DFT results

r2SCAN meta-GGA run on K2H7P3O9 (P-1) finished: potassium phonon band centre = 119 cm-1, hydrogen phonon band centre = 1518 cm-1, phosphorus phonon band centre = 563 cm-1, oxygen phonon band centre = 466 cm-1
r2SCAN+rVV10 run on zirconium pentatelluride (Cmcm), (021) surface plane, a half-occupied layer of Te termination above a half-occupied layer of Te and Te finished: isotropic surface stress f (tensile positive) = 0.3 N/m
r2SCAN meta-GGA run on Ag2Ca2Ba (Cmc2_1) finished: interband ε_2 at 3 eV = 3.2, interband ε_2 at 5 eV = 2.9
r2SCAN meta-GGA run on RuRh3 (Pm-3m) finished: interband ε_2 at 3 eV = 17, interband ε_2 at 5 eV = 3.8
r2SCAN meta-GGA run on Ba4SnSb (I41/amd) finished: Ba 5d partial density of states at the Fermi level per eV per Ba atom = 0.40, Sn 5s partial density of states at the Fermi level per eV per Sn atom = 0.031, Sn 5p partial density of states at the Fermi level per eV per Sn atom = 0.083, Sb 5s partial density of states at the Fermi level per eV per Sb atom = 0.025, Sb 5p partial density of states at the Fermi level per eV per Sb atom = 0.034
r2SCAN+rVV10 run on PbCa2BaI8 (P2/m) finished: volume per atom = 44.2 Å³ per atom
r2SCAN meta-GGA run on Li3Te2 (P-1) finished: theoretical band gap = 1.64 eV
r2SCAN meta-GGA run on SnNiSc (Pnma) finished: rigidity modulus = 44 GPa, Young's modulus of elasticity = 115 GPa